First-principles data

Within r²SCAN with spin–orbit coupling, KSe3 in C2 (remark: The undoped crystal's own electrons and holes change the coefficient by 10 μV/K or more up to 10¹⁸ per cm³ at 600 K and up to 10¹⁹ at 900 K, and the second set's often at heavier doping and lower temperature too. Those values, of which some even have their sign reversed, hang on the gap, and on giving electrons and holes the same relaxation time. r2SCAN usually makes a gap too narrow. HSE06 gives these bands a gap of 1.12 eV) is found to have a thermoelectric power of the undoped crystal at 300 K with density-of-states scattering of -286 μV K⁻¹ and a thermoelectric power of the undoped crystal at 900 K with density-of-states scattering of 33 μV K⁻¹.